Calculated properties

Sr2MnO3 (Immm, No. 71) by r2SCAN+rVV10 → total magnetic moment per formula unit 3.47 μB
CuCl2 (P21/c, No. 14) by r2SCAN+U → total magnetic moment per formula unit 0.00 μB